Simulation summary

Formula & Symmetry & Case & Method & Mean potential for lithium intercalation [V] & Gravimetric capacity when filled with Li [mAh/g] \\
\hline
FeTiF₈ & C2/m & element: Li & r2SCAN+U & 6.64 & 102 \\